compound  space group  case  method  net magnetic moment μ [μB/atom]
CuZn$_2$F$_6$ (copper zinc fluoride)  Pnnm  -  r2SCAN+U  0.11
UTl2Na3S6  No. 12  -  r²SCAN  0.08
Mn$_2$Fe$_2$HfZrSi$_4$  C222  under +1.8% shear between [010] and [001]  HSE  1.17
Rb$_2$CrF$_5$ (rubidium chromium fluoride)  P4/mmm  -  GGA-PBEsol  0.00